Computed values

When Ba3Mg8Ag3 (Immm) is calculated with r2SCAN, the electrons per atom (filled shells, Ba 5p) is 6.0, the band centre from the Fermi level (filled shells, Ba 5p) is -14.16 eV, the electrons per atom (filled shells, Ag 4d) is 9.9 and the band centre from the Fermi level (filled shells, Ag 4d) is -5.05 eV. When C6H8Cl2N4O8 (P2_1/c) is calculated with r2SCAN+rVV10, the mean Bader basin volume (C) is 10.2 Å³, the mean Bader basin volume (H) is 3.5 Å³, the mean Bader basin volume (O) is 15.9 Å³, the mean Bader basin volume (N) is 11.7 Å³ and the mean Bader basin volume (Cl) is 5.4 Å³. When PbTi2O6 (C2/m) is calculated with r2SCAN+rVV10, the bulk modulus is 163 GPa. When Ga2GeAt6 (R3) is calculated with r2SCAN+rVV10, the energy above hull is 32 meV/atom, the density is 6.71 g/cm³ and the formation energy with spin-orbit coupling is -0.199 eV/atom. When VNiPd14 (P4/mmm) is calculated with r2SCAN, the net moment is 0.12 μB/atom. We ran PBEsol on CuAg3Cd2Ge2S2Te6 (P1) (remark: doubtful: the gap is so narrow that the bands may be crossed or inverted) and found that its calculated smallest direct gap is 0.103 eV. When InI (Cmcm) is calculated with r2SCAN + SOC, the undoped carriers of each sign (600 K) is 1.8e+14 per cm³ and the undoped carriers of each sign (900 K) is 2.1e+16 per cm³. We ran r2SCAN with HSE06 band edges on scandium-site zirconium (Zr_Sc) in spinel MgSc2Se4 (in the growth that favours it most) and found that its formation energy with Fermi level at valence band top (charge +1) is -1.31 eV, its formation energy with Fermi level at valence band top (charge 0) is 0.43 eV and its formation energy with Fermi level at valence band top (charge -1) is 2.56 eV. In the lab, unstrained Sc2O3 (Ia-3) shows an electronic permittivity of 4 (square of refractive index). In the lab, unstrained Sc2O3 (phase not stated) shows a refractive index of 1.994 (at 589 nm, only one index listed). When B-type Sc2O3 (-0.75% uniaxial strain along [001]) is calculated with PBEsol, the lowest optical phonon at the zone centre (negative if imaginary) is 117.0 cm⁻¹, the mean electronic relative permittivity is 5.067 and the long-wavelength refractive index (mean over directions) is 2.251. We ran r2SCAN on MgHfIrGa (F-43m) and found that its energy of formation is -0.59 eV/atom. We ran r2SCAN on half-Heusler HoPtSb and found that its largest shear thickness coupling k2 is 1.2 %, its largest clamped film e31f is 0.39 C/m² and its largest harvesting figure is 0.86 GPa. When K3AlSb2 (Ibam) is calculated with r2SCAN+rVV10, the field gradient Vzz (Al) is -0.164 ×10²¹ V/m², the field gradient's asymmetry (Al) is 0.06, the quadrupole coupling size (Al) is 0.580 MHz, the highest NQR line (Al) is 0.174 MHz, the field gradient Vzz (Sb) is -17.0 ×10²¹ V/m² and the field gradient's asymmetry (Sb) is 0.26. When the (210) surface of Ti4MnGaAl2 (P4/mmm) is calculated with r2SCAN, the surface energy is 1.97 J/m2. We ran r2SCAN on La2RhAu3Sn4 (P-4m2) and found that its states at Fermi level with spin-orbit coupling is 0.51 per eV per atom. When Mn5Sn3 (P6_3/mcm) is calculated with r2SCAN, the density is 7.21 g/cm³, the energy above competing phases is 90 meV/atom, the cohesive energy is 3.21 eV/atom and the states at Fermi level is 0.44 per eV per atom. We ran r2SCAN on Zr2NiRuSb2 (I-42d) and found that its refractive indices for light polarised (across c) is 4.178 and its refractive indices for light polarised (along c) is 4.184.